DFT results

| compound | space group | theory | formation enthalpy [eV/atom] |
|---|---|---|---|
| distorted infinite-layer CaFeO$_2$ | - | r²SCAN+U | -2.4 |
| Fr$_2$CoMnS$_4$ | Fddd, orthorhombic | r²SCAN+rVV10 | -1.0 |
| Hf$_2$Sn | I4/mmm, tetragonal | HSE06 hybrid DFT | -0.4 |
| Fe$_{13}$Ga$_3$ | Pm$\bar{3}$m, cubic | r2SCAN meta-GGA | -0.1 |